DFT results

compound; symmetry; system; theory; result
Cu2ZnSnS2Se2; P1; -; PBEsol; cell volume per atom 21.0 Å³ per atom
hexagonal Sc₃CuC₂; P6₃/mmc, hexagonal; -; r2SCAN; computed VBM–CBM gap 0.00 eV
Cd3HfSe2Br6; P21/c; -; PBEsol; average nearest-neighbor distance at the 2-coordinate Cd site 2.562 Å
rhombohedral Pa₆NpN₁₂; R-3, rhombohedral; -; r2SCAN; "electron occupation of the 5f subshell per neptunium atom 3.8; VBM-referenced center of mass of the occupied Np 5f partial DOS -1.15 eV; electron occupation of the 2p subshell per nitrogen atom 3.7; VBM-referenced center of mass of the occupied N 2p partial DOS -2.21 eV"
monoclinic BaAgScSe₃; P2₁/m, monoclinic; Mg atom occupying a Sc lattice site (Mg_Sc), in the growth that favours it most; r2SCAN+rVV10 with HSE06 band edges; formation energy ΔE_f with the Fermi level at the center of the bandgap 0.03 eV
triclinic zinc orthovanadate; P-1, triclinic; at 10 GPa; MACE-MPA-0 (machine-learned potential); lowest Γ-point phonon frequency excluding acoustic modes (imaginary reported as negative) -72.28 1/cm
I-42d CuInS2(110) on P-4m2 Si3Ge(112) [diamond structure (110)]; -; -; r2SCAN+rVV10; "work of separation per unit interface area 2.07 J m-2; minimum distance across the interface 2.23 Å; interface dipole -0.18 eV"
hexagonal WRu₃; P-6m2, hexagonal; at 600 K; r2SCAN; "median mean free path Λ of thermal energy carriers 13 nm; thermal-conductivity-weighted median phonon group velocity 2.1 km/s; median heat-carrier lifetime 5.8 ps"
P2S7; P21/c; -; HSE06; computed direct band gap 3.00 eV
SrMo2O5(SeO3)2; P-1; -; r2SCAN+rVV10; "u_rms(Se) along a at 298 K 0.092 Å; square root of the b-axis mean-square displacement of Se at 298 K 0.083 Å; rms thermal displacement of Se atoms parallel to c at 298 K 0.090 Å; u_rms(O) along a at 298 K 0.117 Å; square root of the b-axis mean-square displacement of O at 298 K 0.102 Å; rms thermal displacement of O atoms parallel to c at 298 K 0.108 Å"
trigonal Ga₃AlP₂Sb₂; P3m1, trigonal; -; PET-OMat-S (machine-learned potential); lowest Γ-point phonon frequency excluding acoustic modes (imaginary reported as negative) 36.53 1/cm
tetragonal Ca₄AgAl; P4/mmm, tetragonal; -; r2SCAN; "G 16.5 GPa; elastic modulus (E) 41.2 GPa; Poisson ratio 0.25; theoretical density 2.63 g cm⁻³; B 27.3 GPa; Ranganathan–Ostoja-Starzewski anisotropy index 0.38"